DFT (r2SCAN) run on SiC (R-3m) finished: unit-cell volume (hexagonal axes, 60 atoms) = 627.6 Å³
hybrid DFT (HSE06) run on Y2RhGe (Amm2) finished: cell volume V (Z = 2) = 177.1 Å³
DFT (r2SCAN) run on Ti2VCN2 (I4/mmm) finished: volume of the unit cell (12 atoms) = 112.6 Å³
DFT (r2SCAN) run on Hf4TlC2Bi3 (P-3m1) finished: unit cell volume (Z = 2) = 458.0 Å³, volume per atom = 22.90 Å³
PET-OMAD-S (machine-learned potential) run on KCu4As2 (R-3m) finished: conventional cell volume (hexagonal axes, Z = 3) = 367.8 Å³
DFT (r2SCAN) run on Pt3CuZn6 (P21/m) finished: cell volume (20 atoms) = 276.8 Å³
DFT (r2SCAN) run on Si (P3121) finished: unit-cell volume = 371.3 Å³, number of atoms in the cell = 18
hybrid DFT (HSE06) run on Sc2SnS4 (Fd-3m) finished: unit-cell volume = 1356 Å³, number of formula units Z = 8, volume per atom = 24.21 Å³
r²SCAN+rVV10 run on Hg8Cd3WTe12 (P1) finished: volume of the conventional unit cell (Z = 1) = 831.8 Å³
hybrid DFT (HSE06) run on Fe4SbAs (Imma) (remark: doubtful) finished: unit cell volume = 378.6 Å³, number of formula units Z = 4, volume per atom = 15.77 Å³
PET-OMAD-S (machine-learned potential) run on calcite-type GaBO3 finished: unit-cell volume (hexagonal axes) = 258.4 Å³, number of formula units Z = 6, volume per atom = 8.614 Å³
MACE-MPA-0 (machine-learned potential) run on Mg4Ir10CoNiB4 (P4/m) finished: volume of the unit cell = 256.8 Å³, number of atoms in the cell = 20